We ran r²SCAN+rVV10 shifted to the HSE06 gap on triclinic PdSe2S4Cl2 (P-1, #2) and found that its refractive index at 589 nm (at 9° from a) is 2.32, its refractive index at 589 nm (at 34° from c) is 2.69 and its refractive index at 589 nm (at 56° from b) is 3.07. When monoclinic Ba2HOAt (C2/m, #12) is calculated with r²SCAN+rVV10 shifted to the HSE06 gap, the refractive index at 589 nm (at 16° from a) is 2.04, the refractive index at 589 nm (at 45° from c) is 2.07 and the refractive index at 589 nm (along b) is 2.08. We ran r²SCAN shifted to the HSE06 gap on Tl2CrPu3O12 (C2/m) and found that its refractive index at 589 nm (at 57° from c) is 2.81, its refractive index at 589 nm (at 26° from a) is 3.10 and its refractive index at 589 nm (along b) is 3.31. We ran r²SCAN+rVV10 shifted to the HSE06 gap on triclinic In2SiSe3 (P-1, #2) and found that its refractive index at 589 nm (at 29° from b) is 3.59, its refractive index at 589 nm (at 24° from a) is 3.67 and its refractive index at 589 nm (at 13° from c) is 3.93. We ran r²SCAN+rVV10 shifted to the HSE06 gap on monoclinic Sn2(OH)2Cl6·5H2O (C2/c, #15) and found that its refractive index at 589 nm (at 45° from a) is 1.66, its refractive index at 589 nm (along b) is 1.68 and its refractive index at 589 nm (at 41° from c) is 1.70. When rhombohedral CdCr2SnO6 (R3, #146) is calculated with r²SCAN+U shifted to the HSE06 gap, the refractive index at 589 nm (across c) is 2.20 and the refractive index at 589 nm (along c) is 2.16. We ran r²SCAN+rVV10 shifted to the HSE06 gap on triclinic CH7N7O4 (P-1, #2) and found that its refractive index at 589 nm (nearly perpendicular to the ac plane) is 1.45, its refractive index at 589 nm (at 38° from c) is 1.85 and its refractive index at 589 nm (at 34° from a) is 1.91. When orthorhombic titanyl fluoride (C2221, #20) is calculated with r²SCAN+rVV10 shifted to the HSE06 gap, the refractive index at 589 nm (along a) is 1.90, the refractive index at 589 nm (along b) is 1.90 and the refractive index at 589 nm (along c) is 2.04. When monoclinic BiTeSe (C2/m, #12) is calculated with r²SCAN+rVV10 shifted to the HSE06 gap, the refractive index at 589 nm (at 9° from c) is 3.80, the refractive index at 589 nm (nearly perpendicular to the bc plane) is 4.34 and the refractive index at 589 nm (along b) is 4.82. When monoclinic bismuth scandium oxide (C2/m, #12) is calculated with r²SCAN shifted to the HSE06 gap, the refractive index at 589 nm (at 36° from c) is 2.29, the refractive index at 589 nm (along b) is 2.31 and the refractive index at 589 nm (at 29° from a) is 2.40. When In3ZrCl7 (Cm) is calculated with r²SCAN+rVV10 shifted to the HSE06 gap, the refractive index at 589 nm (nearly perpendicular to the bc plane) is 2.13, the refractive index at 589 nm (at 9° from c) is 2.26 and the refractive index at 589 nm (along b) is 2.40. We ran r²SCAN+rVV10 shifted to the HSE06 gap on rhombohedral In7Se10 (R32, #155) and found that its refractive index at 589 nm (across c) is 2.84 and its refractive index at 589 nm (along c) is 2.91. When monoclinic TlThTe2Br (P21/m, #11) is calculated with r²SCAN+rVV10 shifted to the HSE06 gap, the refractive index at 589 nm (perpendicular to the ab plane) is 2.77, the refractive index at 589 nm (along a) is 3.16 and the refractive index at 589 nm (along b) is 3.31. We ran r²SCAN+rVV10 shifted to the HSE06 gap on C7H4BClF3KO (P21/c) and found that its refractive index at 589 nm (at 6° from c) is 1.49, its refractive index at 589 nm (along b) is 1.81 and its refractive index at 589 nm (nearly perpendicular to the bc plane) is 1.82. When trigonal NaCuZnF6 (P-31c, #163) is calculated with r²SCAN shifted to the HSE06 gap, the refractive index at 589 nm (across c) is 1.62 and the refractive index at 589 nm (along c) is 1.54. We ran r²SCAN shifted to the HSE06 gap on monoclinic Rb2K3RuO6 (C2/m, #12) and found that its refractive index at 589 nm (along b) is 1.48, its refractive index at 589 nm (at 13° from a) is 2.11 and its refractive index at 589 nm (at 34° from c) is 2.42.